First-principles data

| formula | space group | functional | remark | result | experiment |
|---|---|---|---|---|---|
| InS$_{5}$Sr$_{2}$Te | Cmc2$_{1}$ | r²SCAN+rVV10 | - | energy above hull 81 meV/atom; cohesive energy 3.98 eV/atom; states at Fermi level 0.05 per eV per atom; unenhanced Sommerfeld coefficient 1.08 mJ/(mol K²); density 4.26 g/cm³; formation energy with spin-orbit coupling -1.269 eV/atom | - |
| Li-Ac-Pt-In compound LiAcPt$_{2}$In | I-4m2 | r2SCAN | - | energy above hull 0.0 meV/atom; cohesive energy 4.74 eV/atom; states at Fermi level 0.35 per eV per atom; unenhanced Sommerfeld coefficient 4.10 mJ/(mol K²); density 11.3 g/cm³; formation energy with spin-orbit coupling -0.939 eV/atom | - |
| NdCo4B | P6/mmm, #191 | r2SCAN | - | energy above hull 77 meV/atom; states at Fermi level 0.52 per eV per atom; unenhanced Sommerfeld coefficient 7.32 mJ/(mol K²); density 8.47 g/cm³; net moment without 4f moments 4.4 μB per formula unit | - |
| Tl$_{2}$U$_{3}$S$_{8}$ (thallium uranium sulfide) | C2/m | r²SCAN+rVV10 | - | energy above hull 69 meV/atom; cohesive energy 4.95 eV/atom; states at Fermi level 0.09 per eV per atom; unenhanced Sommerfeld coefficient 2.6 mJ/(mol K²); density 5.90 g/cm³; formation energy with spin-orbit coupling -1.306 eV/atom | - |
| CsRb$_{4}$Zn$_{3}$F$_{12}$ (cesium rubidium zinc fluoride) | Im-3m | r2SCAN | - | energy above hull 80 meV/atom; cohesive energy 3.58 eV/atom; states at Fermi level 0.12 per eV per atom; unenhanced Sommerfeld coefficient 5.8 mJ/(mol K²); density 4.41 g/cm³ | - |
| KAgRhF6 | P312 | r2SCAN | - | energy above hull 30 meV/atom; cohesive energy 3.57 eV/atom; states at Fermi level 0.30 per eV per atom; unenhanced Sommerfeld coefficient 6.30 mJ/(mol K²); density 3.88 g/cm³ | - |
| Cs$_{2}$AgMnSe$_{4}$ (cesium silver manganese selenide) | Fddd | r²SCAN+rVV10 | - | energy above hull 103 meV/atom; cohesive energy 3.19 eV/atom; states at Fermi level 0.09 per eV per atom; unenhanced Sommerfeld coefficient 1.68 mJ/(mol K²); density 4.83 g/cm³ | - |
| ScMgZr6 | Amm2 | r2SCAN | - | energy above hull 72 meV/atom; cohesive energy 4.94 eV/atom; states at Fermi level 0.91 per eV per atom; unenhanced Sommerfeld coefficient 17.20 mJ/(mol K²); density 5.49 g/cm³ | - |
| Chevrel-phase Mo$_{6}$S$_{8}$Tb | - | r2SCAN | - | energy above hull 0.0 meV/atom; states at Fermi level 0.38 per eV per atom; unenhanced Sommerfeld coefficient 13.2 mJ/(mol K²); density 6.03 g/cm³ | - |
| Pr-Pt compound PrPt | Pnma | r2SCAN | 4f levels left out | energy above hull 0.0 meV/atom; states at Fermi level 0.54 per eV per atom; unenhanced Sommerfeld coefficient 2.52 mJ/(mol K²); density 11.33 g/cm³; formation energy with spin-orbit coupling -1.192 eV/atom | PrPt (Cmcm): formation enthalpy -206.9 kJ/mol (298 K, high temperature calorimetry) |
| Ni$_{4}$PdSe$_{8}$ (nickel palladium selenide) | C2/m | r2SCAN | - | energy above hull 26 meV/atom; cohesive energy 3.62 eV/atom; states at Fermi level 0.51 per eV per atom; unenhanced Sommerfeld coefficient 15.5 mJ/(mol K²); density 6.59 g/cm³ | - |
| CrSnTe$_{3}$ (chromium tin telluride) | P2$_{1}$/m | r²SCAN+rVV10 | - | energy above hull 24 meV/atom; cohesive energy 3.27 eV/atom; states at Fermi level 0.37 per eV per atom; unenhanced Sommerfeld coefficient 4.30 mJ/(mol K²); density 6.33 g/cm³; formation energy with spin-orbit coupling -0.320 eV/atom | - |
| Au-Zn-Al compound Au$_{7}$ZnAl$_{2}$ | I4/mmm | r2SCAN | - | energy above hull 21 meV/atom; cohesive energy 3.49 eV/atom; states at Fermi level 0.30 per eV per atom; unenhanced Sommerfeld coefficient 7.0 mJ/(mol K²); density 14.05 g/cm³; formation energy with spin-orbit coupling -0.241 eV/atom | - |
| Ti-Pd-Zn compound Ti$_{2}$Pd$_{2}$Zn$_{3}$ | C2/m | r2SCAN | - | energy above hull 74 meV/atom; cohesive energy 3.55 eV/atom; states at Fermi level 0.35 per eV per atom; unenhanced Sommerfeld coefficient 5.67 mJ/(mol K²); density 7.87 g/cm³ | - |
| CoNbTe$_{2}$ (cobalt niobium telluride) | P2$_{1}$/c | r²SCAN+rVV10 | - | energy above hull 76 meV/atom; cohesive energy 4.57 eV/atom; states at Fermi level 0.47 per eV per atom; unenhanced Sommerfeld coefficient 4.40 mJ/(mol K²); density 7.42 g/cm³; formation energy with spin-orbit coupling -0.368 eV/atom | - |
| ZrCuSi$_{2}$ (zirconium copper silicide) | P4/nmm | r2SCAN | - | energy above hull 23 meV/atom; cohesive energy 5.27 eV/atom; states at Fermi level 0.36 per eV per atom; unenhanced Sommerfeld coefficient 3.40 mJ/(mol K²); density 5.66 g/cm³ | - |
| Ta$_{4}$GaP (tantalum gallium phosphide) | P4/mcc | r2SCAN | - | energy above hull 50 meV/atom; cohesive energy 6.87 eV/atom; states at Fermi level 0.48 per eV per atom; unenhanced Sommerfeld coefficient 6.72 mJ/(mol K²); density 14.19 g/cm³; formation energy with spin-orbit coupling -0.543 eV/atom | - |
| Ti3CSbN | P-3m1 | r2SCAN | - | energy above hull 93 meV/atom; cohesive energy 5.93 eV/atom; states at Fermi level 0.54 per eV per atom; unenhanced Sommerfeld coefficient 7.68 mJ/(mol K²); density 6.20 g/cm³; formation energy with spin-orbit coupling -1.099 eV/atom | - |
| Sc-Pd-Ag-Al compound Sc$_{4}$PdAg$_{2}$Al | R-3m | r2SCAN | - | energy above hull 7 meV/atom; cohesive energy 4.18 eV/atom; states at Fermi level 0.73 per eV per atom; unenhanced Sommerfeld coefficient 13.76 mJ/(mol K²); density 5.68 g/cm³ | - |
| Y-Mg-In compound Y$_{2}$MgIn | Fm-3m | r2SCAN | - | energy above hull 0.0 meV/atom; cohesive energy 3.51 eV/atom; states at Fermi level 0.65 per eV per atom; unenhanced Sommerfeld coefficient 6.08 mJ/(mol K²); density 4.95 g/cm³ | - |
| Y$_{2}$Zn$_{5}$Si (yttrium zinc silicide) | Cmcm | r2SCAN | - | energy above hull 0.0 meV/atom; cohesive energy 3.05 eV/atom; states at Fermi level 0.37 per eV per atom; unenhanced Sommerfeld coefficient 6.88 mJ/(mol K²); density 6.13 g/cm³ | - |
| SrIr$_{2}$Ge$_{2}$ (strontium iridium germanide) | I4/mmm | r2SCAN | - | energy above hull 0.0 meV/atom; cohesive energy 5.48 eV/atom; states at Fermi level 0.23 per eV per atom; unenhanced Sommerfeld coefficient 2.75 mJ/(mol K²); density 10.77 g/cm³; formation energy with spin-orbit coupling -0.700 eV/atom | - |
| CaLaPd5Sn2 | P4/mmm | r2SCAN | - | energy above hull 90 meV/atom; cohesive energy 4.38 eV/atom; states at Fermi level 0.40 per eV per atom; unenhanced Sommerfeld coefficient 8.46 mJ/(mol K²); density 8.37 g/cm³; formation energy with spin-orbit coupling -0.710 eV/atom | - |
| Pd4SnSb | Pnma | r2SCAN | - | energy above hull 13 meV/atom; cohesive energy 4.18 eV/atom; states at Fermi level 0.25 per eV per atom; unenhanced Sommerfeld coefficient 3.54 mJ/(mol K²); density 10.74 g/cm³; formation energy with spin-orbit coupling -0.467 eV/atom | - |
| Sc-Ni compound ScNi$_{5}$ | Cmmm | r2SCAN | - | energy above hull 71 meV/atom; cohesive energy 4.75 eV/atom; states at Fermi level 0.71 per eV per atom; unenhanced Sommerfeld coefficient 10.08 mJ/(mol K²); density 7.93 g/cm³ | - |
| AgNi$_{2}$Se$_{3}$ (silver nickel selenide) | P-3m1 | r2SCAN | - | energy above hull 27 meV/atom; cohesive energy 3.57 eV/atom; states at Fermi level 0.09 per eV per atom; unenhanced Sommerfeld coefficient 1.32 mJ/(mol K²); density 6.96 g/cm³ | - |
| Ti-Ni-Au compound Ti$_{4}$NiAu | P4/mmm | r2SCAN | - | energy above hull 64 meV/atom; cohesive energy 4.80 eV/atom; states at Fermi level 0.63 per eV per atom; unenhanced Sommerfeld coefficient 8.88 mJ/(mol K²); density 7.87 g/cm³; formation energy with spin-orbit coupling -0.339 eV/atom | - |
| Sc-Ag-Zn compound ScAgZn$_{4}$ | F-43m | r2SCAN | - | energy above hull 67 meV/atom; cohesive energy 2.32 eV/atom; states at Fermi level 0.55 per eV per atom; unenhanced Sommerfeld coefficient 7.80 mJ/(mol K²); density 7.24 g/cm³ | - |
| Pd-Pt-Al compound Pd$_{4}$Pt$_{5}$Al$_{4}$ | I4/m | r2SCAN | - | energy above hull 32 meV/atom; cohesive energy 5.36 eV/atom; states at Fermi level 0.35 per eV per atom; unenhanced Sommerfeld coefficient 10.7 mJ/(mol K²); density 13.2 g/cm³; formation energy with spin-orbit coupling -0.786 eV/atom | - |
| Sr-Pd-Ga-Al compound Sr$_{2}$Pd$_{4}$Ga$_{3}$Al | P-4m2 | r2SCAN | - | energy above hull 30 meV/atom; cohesive energy 3.97 eV/atom; states at Fermi level 0.50 per eV per atom; unenhanced Sommerfeld coefficient 11.9 mJ/(mol K²); density 6.97 g/cm³ | - |
| V4CrNi | P4/mmm | r2SCAN | - | energy above hull 84 meV/atom; cohesive energy 4.50 eV/atom; states at Fermi level 0.91 per eV per atom; unenhanced Sommerfeld coefficient 12.84 mJ/(mol K²); density 6.92 g/cm³ | - |
| Zr-Ti-Ir compound Zr$_{2}$TiIr$_{9}$ | P4/mmm | r2SCAN | - | energy above hull 7 meV/atom; cohesive energy 7.47 eV/atom; states at Fermi level 0.68 per eV per atom; unenhanced Sommerfeld coefficient 19.1 mJ/(mol K²); density 17.99 g/cm³; formation energy with spin-orbit coupling -0.780 eV/atom | - |